Calculated properties

We ran r²SCAN on HoGaO3 [Pnma] and found that its high-frequency edge of the phonon DOS is 680 cm⁻¹, its phonon band centre is 341 cm⁻¹, its Debye temperature from the mean lattice vibrational frequency is 655 K, its largest frequency gap in the phonon band structure is 30 cm⁻¹, its vibrational zero-point energy is 63.5 meV atom⁻¹ and its isochoric specific heat capacity (298 K) is 0.345 J g⁻¹ K⁻¹. When Nd3Au3Bi4 [I-43d] is calculated with r²SCAN+rVV10, the high-frequency edge of the phonon DOS is 143 cm⁻¹, the phonon band centre is 89 cm⁻¹, the Debye temperature from the mean lattice vibrational frequency is 170 K, the largest frequency gap in the phonon band structure is 0 cm⁻¹, the vibrational zero-point energy is 16.5 meV atom⁻¹ and the isochoric specific heat capacity (298 K) is 0.132 J g⁻¹ K⁻¹. We ran r²SCAN on LaHfTaO6 [P-31c] and found that its high-frequency edge of the phonon DOS is 748 cm⁻¹, its phonon band centre is 339 cm⁻¹, its Debye temperature from the mean lattice vibrational frequency is 650 K, its largest frequency gap in the phonon band structure is 52 cm⁻¹, its vibrational zero-point energy is 63.1 meV atom⁻¹ and its isochoric specific heat capacity (298 K) is 0.293 J g⁻¹ K⁻¹. When copper hydroxyfluoride (Cu(OH)F) [P2_1/c] is calculated with r²SCAN+rVV10, the high-frequency edge of the phonon DOS is 3374 cm⁻¹, the ω_LO,max at Γ is 3374 cm⁻¹, the phonon band centre is 658 cm⁻¹, the Debye temperature from the mean lattice vibrational frequency is 1262 K, the largest frequency gap in the phonon band structure is 2075 cm⁻¹ and the vibrational zero-point energy is 122.3 meV atom⁻¹.